Task: estimate the HSE06 result for Ta6PdSn (space group P3).
Answer: volume of the conventional unit cell (24 atoms) 429.3 Å³

Task: estimate the PBEsol+SOC result for CsLi2Bi (space group Pmmn, #59).
Answer: volume of the conventional unit cell 260.1 Å³ and number of formula units Z 2